Calculated properties

r²SCAN gives the La-Pt-Ag compound La$_{4}$Pt$_{3}$Ag [Pmm2, no. 25] a unit cell volume of 208.6 Å³ and a number of formula units Z of 1.
r2SCAN+SOC predicts that Al2Cu [C2/c] has a unit cell volume (12 atoms) of 171.2 Å³.
MACE-MPA-0 (machine-learned potential) predicts that MgCdZnO3 [Cm] has a unit cell volume (24 atoms) of 330.3 Å³ and a volume per atom of 13.76 Å³.
r²SCAN predicts that Tl$_{2}$GeF$_{7}$ [P1, no. 1] has a unit cell volume (20 atoms) of 347.2 Å³ and a volume per atom of 17.36 Å³.
r²SCAN gives CaFeOS [Cmc21] a unit cell volume of 272.1 Å³ and a number of formula units Z of 4.
PBEsol predicts that Al$_{3}$PBi$_{2}$ [P3m1, no. 156] has a unit cell volume of 166.3 Å³ and a number of formula units Z of 1.
r2SCAN+D3(BJ) predicts that CIN [Pmmn, no. 59] has a unit cell volume (6 atoms) of 158.9 Å³.
PBE0 gives La$_{4}$RuSi$_{5}$O$_{18}$ [P1, no. 1] a unit cell volume of 399.0 Å³ and a number of formula units Z of 1.
r²SCAN predicts that the sodium zinc selenide Na$_{2}$ZnSe$_{2}$ [I$\bar{4}$2d, no. 122] has a unit cell volume of 458.6 Å³ and a number of atoms in the cell of 20.
HSEsol gives the Ba-Cu compound BaCu$_{3}$ [R$\bar{3}$m, no. 166] a unit cell volume (hexagonal axes) of 255.3 Å³ and a number of formula units Z of 3.
r²SCAN predicts that the K-Pd compound KPd$_{2}$ [Cmcm, no. 63] has a unit cell volume of 274.4 Å³ and a number of atoms in the cell of 12.
SCAN+rVV10 predicts that CaS$_{2}$O$_{6}$ [R3, no. 146] has a unit cell volume (hexagonal axes) of 445.1 Å³, a number of formula units Z of 3 and a volume per atom of 16.48 Å³.
r²SCAN predicts that YAl(BO$_{3}$)$_{2}$ [P6$_{3}$/m, no. 176] has a unit cell volume (20 atoms) of 195.4 Å³.
PBEsol predicts that the hafnium zirconium platinum antimonide Hf$_{3}$Zr$_{3}$PtSb$_{2}$ [P$\bar{6}$2m, no. 189] has a unit cell volume (Z = 1) of 189.1 Å³ and a volume per atom of 21.02 Å³.
HSE06 predicts that the titanium tin oxide Ti$_{2}$SnO$_{6}$ [C2/m, no. 12] has a unit cell volume of 209.2 Å³ and a number of atoms in the cell of 18.
PBEsol gives the tantalum iron boride TaFe$_{2}$B$_{4}$ [Immm, no. 71] a unit cell volume of 117.3 Å³ and a number of formula units Z of 2.
r²SCAN predicts that Pr2Mn4GeSiC2 [Amm2] has a unit cell volume (20 atoms) of 317.6 Å³ and a volume per atom of 15.88 Å³.
SevenNet-l3i5 (machine-learned potential) gives Mg$_{3}$O$_{2}$Se [Cc, no. 9] a unit cell volume (24 atoms) of 382.7 Å³.
PET-OMat-S (machine-learned potential) gives CrB-type vanadium monoboride a unit cell volume (8 atoms) of 72.91 Å³.
r2SCAN+U predicts that Na$_{2}$FeAlSi$_{4}$O$_{12}$ [C2, no. 5] has a unit cell volume (40 atoms) of 416.4 Å³.
r²SCAN predicts that KCuTiTeSeS [P2$_{1}$/m, no. 11] has a unit cell volume of 283.1 Å³ and a number of formula units Z of 2.
HSE12s predicts that RaAuSF [P4/nmm, no. 129] has a unit cell volume (8 atoms) of 177.2 Å³ and a volume per atom of 22.15 Å³.
BEEF-vdW gives IrPtGeSi [Pmn2$_{1}$, no. 31] a unit cell volume of 125.7 Å³, a number of formula units Z of 2 and a volume per atom of 15.72 Å³.
PBEsol predicts that Li2In2TeSe3 [C2] has a unit cell volume (16 atoms) of 437.0 Å³.